According to DFT (r2SCAN), hexagonal ZnSc4C2Sb (P-6m2) has a magnetization of 0.094 T and a spin polarization at the Fermi level of -8 %.

At the DFT (r2SCAN) level, a random alloy of Al3.5B0.5C3 (R-3m) shows an enthalpy of mixing of 46.0 meV per atom, a regular-solution coefficient of the mixing energy of 0.736 eV per shared site, a crystallographic density D_x of 2.92 g/cm^3 and a deviation from Vegard's law, (V − V_Vegard)/V_Vegard of 2.9 %.

According to r2SCAN+rVV10, melt-quenched amorphous Se-Sb-Te-Ge (20 at.% Sb, 16 at.% Te and 14 at.% Ge, balance Se) (remark: a learned potential made the glass; this method failed its lab check; its conductivities tend to be low) has a κ at 300 K in the Allen-Feldman model of 0.138 W/(m K) and an α(300 K) of 0.111 mm²/s.

According to DFT (r2SCAN), Pt2Cu (Pnma) has a color coordinate L* of 87, a redness (a*) of 1, a color parameter b* of 4 and a chroma (C*_ab) of 4.

At the r2SCAN+rVV10 level, rhombohedral Y7BCl12 (R-3) shows a maximum ρλ over the transport axes of 199 ×10⁻¹⁶ Ω m² and a current spin polarization of 16 %.

According to r2SCAN shifted to the HSE06 gap, rhombohedral Ba7TiB6O18 (R-3) has a long-wavelength refractive index of 1.78, an electronic dielectric constant of 3.16, a refractive index at a wavelength of 589 nm of 1.81, a long-wavelength refractive-index anisotropy of 0.015, a double refraction for 589 nm light of 0.019 and a ν_d of 38.

At the r2SCAN with HSE06 band edges level, a lithium-on-silicon antisite defect in triclinic Li2Rb2SiO4 (P-1) (in the growth that favours it most) (remark: further charges may be stable) shows a formation energy at the VBM for charge state 0 of 2.50 eV, a formation energy at the VBM for charge state -1 of 4.40 eV, a formation energy at the VBM for charge state -2 of 7.77 eV and a formation energy at the VBM for charge state -3 of 11.87 eV.

At the DFT (r2SCAN) level, GeSi2S6 (C2/c) (at 300 K) shows a 100 × F_cubic/F_harmonic at classical thermal displacements of 16, a Γ_4ph as a percentage of Γ_total for heat-carrying phonons of 18 and a coherence contribution to lattice thermal conductivity in percent of 7.

According to DFT (r2SCAN), trigonal In3Rh2 (P-3m1) has a basal-plane resistivity due to electron-phonon scattering at 300 K of 13.79 μΩ-cm, a phonon-induced electrical resistivity in the c direction at 300 K of 18.80 μΩ-cm, a λ of 0.434 and an average distance an electron travels between collisions at 300 K of 7.587 nm.

At the r2SCAN+rVV10 level, TaTe4 (P4/nbm) shows a crystallographic density D_x of 7.83 g/cm^3, a cohesive energy of 3.85 eV/atom and an electronic density of states at the Fermi level N(E_F) of 0.448 per eV per atom.

According to r2SCAN and r2SCAN+rVV10, Zn2TeSe (P3m1) has a largest linear electro-optic coefficient of 3.41 pm/V, a maximum n³r of 65.7 pm/V and a maximum n³r/ε with ε along the applied field of 6.50 pm/V.

According to DFT (PBEsol), cubic ZnS has an average κ_L at 300 K of 43.02 W/(m K) and an average lattice thermal conductivity of the isotopically pure crystal at 300 K of 49.86 W/(m K). When it is measured, the thermal conductivity is 0.27 W/(cm K) (cubic, 300 K).